Computed values

compound & space group & functional & result \\
\hline
K$_{2}$SiAs$_{2}$ & Ibam, no. 72 & r2SCAN+rVV10 & conventional cell volume (Z = 4) 579.4 Å³ \\
Pt$_{2}$IrGe (platinum iridium germanide) & Fmmm, no. 69 & PET-OMat-S (machine-learned potential) & volume of the unit cell (Z = 8) 489.1 Å³; volume per atom 15.28 Å³ \\
Cr$_{2}$Pt$_{3}$ intermetallic & I4/mmm, no. 139 & SevenNet-l3i5 (machine-learned potential) & cell volume V (Z = 2) 141.5 Å³ \\
TiW$_{2}$ intermetallic & P6$_{3}$/mmc, no. 194 & r2SCAN+rVV10 & cell volume V 204.5 Å³; number of formula units Z 4; volume per atom 17.04 Å³ \\